Na₄AuIBrCl in P2/m, under uniaxial strain of +1.6% in the [001] direction, other dimensions fixed by PBEsol -> static permittivity 8.0
Ba₅Cd₂Sb₄O₂ in C2/m by HSE06 with spin–orbit coupling -> undoped conductivity over relaxation time (third, 300 K) 0.00043 ×10¹⁸ per Ω m s, undoped conductivity over relaxation time (third, 600 K) 0.042 ×10¹⁸ per Ω m s, undoped conductivity over relaxation time (third, 900 K) 0.20 ×10¹⁸ per Ω m s
Fe8Co7B2 in P4/mbm by r2SCAN -> calculated band gap 0.00 eV
Hf₃Ni₆Zn₂Ga in Immm by MACE-MPA-0 (machine-learned potential) -> energy of formation -0.48 eV/atom
Hg₃SnTe₂F₆ in P-3m1 by r2SCAN+rVV10 -> mean Bader charge (Hg) 0.41 e, mean Bader charge (Sn) 2.83 e, mean Bader charge (Te) 0.30 e, mean Bader charge (F) -0.77 e
Sc₂RuGa₂ in C2/m by r2SCAN -> unscreened plasma energy of free electrons 2.91 eV, least unscreened plasma energy over polarisations 1.47 eV, lowest plasmon 15.12 eV, plasmonic quality −ε1/ε2 at 633 nm 0.00, sunlight absorbed by an opaque piece 44 %, daylight through a 10 nm film 26 %
rhombohedral Sb(0001) contact on c-BN(110) by r2SCAN+rVV10 with HSE06 band edges (remark: this method failed a lab check: a barrier's change between two metals on one substrate) -> electron barrier 1.84 eV, hole barrier 3.95 eV
TlLaTeS in R-3m by r2SCAN+rVV10 -> field gradient Vzz (Tl) -3.46 ×10²¹ V/m², field gradient's asymmetry (Tl) 0.00, field gradient Vzz (La) 4.06 ×10²¹ V/m², field gradient's asymmetry (La) 0.00, quadrupole coupling size (La) 20.2 MHz, highest NQR line (La) 4.34 MHz